Calculated properties

When triclinic Ir2RhS8 (P-1) is calculated with PBEsol+DMFT, the electronic heat capacity coefficient γ is 10.23 mJ/(mol K²).